Calculated properties

When CaCu4P2 (P42/mnm) is calculated with r2SCAN, the calcium electric field gradient (V_zz) is -1.47 ×10²¹ V/m², the η of the EFG at Ca is 0.06, the unsigned quadrupole coupling constant (QCC) of Ca is 1.45 MHz, the highest nuclear quadrupole resonance frequency of calcium is 0.310 MHz, the copper electric field gradient (V_zz) is 1.59 ×10²¹ V/m² and the η of the EFG at Cu is 0.37. When Cs3CuBr5 (I422) is calculated with r²SCAN+U+rVV10, the copper electric field gradient (V_zz) is -17.5 ×10²¹ V/m², the η of the EFG at Cu is 0.02, the unsigned quadrupole coupling constant (QCC) of Cu is 93.1 MHz and the highest nuclear quadrupole resonance frequency of copper is 46.6 MHz. When CaAgRhF6 (P42nm) is calculated with r2SCAN, the rhodium electric field gradient (V_zz) is 2.57 ×10²¹ V/m² and the η of the EFG at Rh is 0.09. When YAu3Si2 (C2/m) is calculated with r2SCAN, the yttrium electric field gradient (V_zz) is 2.16 ×10²¹ V/m² and the η of the EFG at Y is 0.98. We ran r²SCAN+rVV10 on Ba2YScTe5 (Cmc21) and found that its yttrium electric field gradient (V_zz) is 0.99 ×10²¹ V/m², its η of the EFG at Y is 0.86, its scandium electric field gradient (V_zz) is -2.16 ×10²¹ V/m², its η of the EFG at Sc is 0.63, its unsigned quadrupole coupling constant (QCC) of Sc is 11.5 MHz and its highest nuclear quadrupole resonance frequency of scandium is 2.36 MHz. We ran r2SCAN on SrLa7 (Immm) and found that its strontium electric field gradient (V_zz) is 2.90 ×10²¹ V/m², its η of the EFG at Sr is 0.65, its unsigned quadrupole coupling constant (QCC) of Sr is 21.4 MHz and its highest nuclear quadrupole resonance frequency of strontium is 3.44 MHz. When BiSb3Te6 (P21/m) is calculated with r²SCAN+rVV10, the bismuth electric field gradient (V_zz) is 13.7 ×10²¹ V/m², the η of the EFG at Bi is 0.56, the unsigned quadrupole coupling constant (QCC) of Bi is 140 MHz and the highest nuclear quadrupole resonance frequency of bismuth is 22.7 MHz. When Rb3Co(NO3)Cl4 (Pnma) is calculated with r²SCAN+U, the cobalt electric field gradient (V_zz) is -0.54 ×10²¹ V/m², the η of the EFG at Co is 0.98, the unsigned quadrupole coupling constant (QCC) of Co is 5.44 MHz, the highest nuclear quadrupole resonance frequency of cobalt is 1.05 MHz, the nitrogen electric field gradient (V_zz) is -0.101 ×10²¹ V/m² and the η of the EFG at N is 0.30. We ran r2SCAN on CmIr2 (Fd-3m) and found that its electric field gradient V_zz at Cm is 0.00 ×10²¹ V/m². We ran r2SCAN on Nb5Ru6Sn (Immm) and found that its tin electric field gradient (V_zz) is -4.69 ×10²¹ V/m² and its η of the EFG at Sn is 0.25. We ran r²SCAN+rVV10 on Rb2CrSe2 (Ibam) and found that its rubidium electric field gradient (V_zz) is 2.78 ×10²¹ V/m², its η of the EFG at Rb is 0.65, its unsigned quadrupole coupling constant (QCC) of Rb is 8.98 MHz, its highest nuclear quadrupole resonance frequency of rubidium is 4.80 MHz, its chromium electric field gradient (V_zz) is -4.59 ×10²¹ V/m² and its η of the EFG at Cr is 0.11. When Sc12Cu6Ga (Im-3) is calculated with r2SCAN, the scandium electric field gradient (V_zz) is -1.65 ×10²¹ V/m², the η of the EFG at Sc is 0.26, the unsigned quadrupole coupling constant (QCC) of Sc is 8.77 MHz, the highest nuclear quadrupole resonance frequency of scandium is 1.87 MHz, the copper electric field gradient (V_zz) is 7.67 ×10²¹ V/m² and the η of the EFG at Cu is 0.97. When SrEuTe2 (R-3m) is calculated with r²SCAN+rVV10, the strontium electric field gradient (V_zz) is -0.19 ×10²¹ V/m², the η of the EFG at Sr is 0.00, the unsigned quadrupole coupling constant (QCC) of Sr is 1.43 MHz, the highest nuclear quadrupole resonance frequency of strontium is 0.238 MHz, the europium electric field gradient (V_zz) is 0.30 ×10²¹ V/m² and the η of the EFG at Eu is 0.00. We ran r2SCAN on NbPdCu4 (F-43m) and found that its niobium electric field gradient (V_zz) is 0.00 ×10²¹ V/m², its palladium electric field gradient (V_zz) is 0.00 ×10²¹ V/m², its copper electric field gradient (V_zz) is -4.39 ×10²¹ V/m², its η of the EFG at Cu is 0.00, its unsigned quadrupole coupling constant (QCC) of Cu is 23.3 MHz and its highest nuclear quadrupole resonance frequency of copper is 11.7 MHz. We ran r2SCAN on CaB2S4 (Cc) and found that its calcium electric field gradient (V_zz) is 2.12 ×10²¹ V/m², its η of the EFG at Ca is 0.66, its unsigned quadrupole coupling constant (QCC) of Ca is 2.09 MHz and its highest nuclear quadrupole resonance frequency of calcium is 0.428 MHz. When CaScF5 (C2/c) is calculated with r2SCAN, the calcium electric field gradient (V_zz) is -3.26 ×10²¹ V/m², the η of the EFG at Ca is 0.29, the unsigned quadrupole coupling constant (QCC) of Ca is 3.22 MHz, the highest nuclear quadrupole resonance frequency of calcium is 0.684 MHz, the scandium electric field gradient (V_zz) is 4.37 ×10²¹ V/m² and the η of the EFG at Sc is 0.69. We ran r2SCAN on Y3NiPt2Sn3 (P-62m) and found that its yttrium electric field gradient (V_zz) is 4.47 ×10²¹ V/m², its η of the EFG at Y is 0.58, its nickel electric field gradient (V_zz) is 2.68 ×10²¹ V/m², its η of the EFG at Ni is 0.00, its unsigned quadrupole coupling constant (QCC) of Ni is 10.5 MHz and its highest nuclear quadrupole resonance frequency of nickel is 5.26 MHz. When Eu2SiS4 (P21/m) is calculated with r2SCAN, the silicon electric field gradient (V_zz) is -0.25 ×10²¹ V/m² and the η of the EFG at Si is 0.67. We ran r²SCAN+rVV10 on SbSeBr (Pnma) and found that its bromine electric field gradient (V_zz) is -18.7 ×10²¹ V/m², its η of the EFG at Br is 0.48, its unsigned quadrupole coupling constant (QCC) of Br is 140 MHz and its highest nuclear quadrupole resonance frequency of bromine is 72.5 MHz. We ran r2SCAN on Ti2SnP (R3m) and found that its tin electric field gradient (V_zz) is -24.7 ×10²¹ V/m², its η of the EFG at Sn is 0.00, its phosphorus electric field gradient (V_zz) is 0.35 ×10²¹ V/m² and its η of the EFG at P is 0.00. We ran r2SCAN on Fe3Al (P4/mmm) and found that its aluminum electric field gradient (V_zz) is -0.88 ×10²¹ V/m², its η of the EFG at Al is 0.00, its unsigned quadrupole coupling constant (QCC) of Al is 3.12 MHz and its highest nuclear quadrupole resonance frequency of aluminum is 0.937 MHz. We ran r2SCAN on TiRhPdAl (I-4m2) and found that its titanium electric field gradient (V_zz) is -0.02 ×10²¹ V/m², its rhodium electric field gradient (V_zz) is -3.94 ×10²¹ V/m², its η of the EFG at Rh is 0.00, its palladium electric field gradient (V_zz) is -1.61 ×10²¹ V/m², its η of the EFG at Pd is 0.00 and its unsigned quadrupole coupling constant (QCC) of Pd is 25.7 MHz. We ran r2SCAN on Y2IrSn (P21/m) and found that its tin electric field gradient (V_zz) is 15.2 ×10²¹ V/m² and its η of the EFG at Sn is 0.25. We ran r2SCAN on Ti2Ni5Ir (Pbam) and found that its titanium electric field gradient (V_zz) is 0.79 ×10²¹ V/m², its η of the EFG at Ti is 0.20, its unsigned quadrupole coupling constant (QCC) of Ti is 4.75 MHz and its highest nuclear quadrupole resonance frequency of titanium is 1.01 MHz. When C19H17NS2 (P-1) is calculated with r²SCAN+rVV10, the nitrogen electric field gradient (V_zz) is -9.34 ×10²¹ V/m², the η of the EFG at N is 0.23, the unsigned quadrupole coupling constant (QCC) of N is 4.61 MHz and the highest nuclear quadrupole resonance frequency of nitrogen is 3.73 MHz. When FeAuBr5 (C2/c) is calculated with r²SCAN+U+rVV10, the iron electric field gradient (V_zz) is 7.52 ×10²¹ V/m² and the η of the EFG at Fe is 0.66. When UMoO6 (P21/c) is calculated with r2SCAN, the uranium electric field gradient (V_zz) is 88.5 ×10²¹ V/m², the η of the EFG at U is 0.25, the molybdenum electric field gradient (V_zz) is 5.65 ×10²¹ V/m², the η of the EFG at Mo is 0.13, the unsigned quadrupole coupling constant (QCC) of Mo is 3.01 MHz and the highest nuclear quadrupole resonance frequency of molybdenum is 0.899 MHz. When V2CSe2 (R-3m) is calculated with r²SCAN+rVV10, the selenium electric field gradient (V_zz) is -14.6 ×10²¹ V/m² and the η of the EFG at Se is 0.03. When RbYSi2O6 (C2/c) is calculated with r2SCAN, the silicon electric field gradient (V_zz) is -4.18 ×10²¹ V/m² and the η of the EFG at Si is 0.09. We ran r2SCAN on Sr2Ga2Sn3 (Cmcm) and found that its gallium electric field gradient (V_zz) is -3.26 ×10²¹ V/m², its η of the EFG at Ga is 0.51, its unsigned quadrupole coupling constant (QCC) of Ga is 13.5 MHz and its highest nuclear quadrupole resonance frequency of gallium is 7.03 MHz. When Pb2NpTeO8 (P21/c) is calculated with r2SCAN, the lead electric field gradient (V_zz) is -22.5 ×10²¹ V/m², the η of the EFG at Pb is 0.99, the tellurium electric field gradient (V_zz) is -9.93 ×10²¹ V/m² and the η of the EFG at Te is 0.34. We ran r²SCAN+rVV10 on CrGeON (P4/nmm) and found that its nitrogen electric field gradient (V_zz) is -0.66 ×10²¹ V/m², its η of the EFG at N is 0.00, its unsigned quadrupole coupling constant (QCC) of N is 0.326 MHz and its highest nuclear quadrupole resonance frequency of nitrogen is 0.244 MHz.